USbS (P4/nmm) | r2SCAN | formation energy -1.31 eV per atom
Ga2Pt4MnMg (C2/m) | r2SCAN | net magnetic moment 0.54 μB per atom
SrTeSe2 (Pm) | r2SCAN+rVV10 | bulk modulus 34 GPa
InYS2 (R-3m) | HSE06 | volume 25.8 Å³ per atom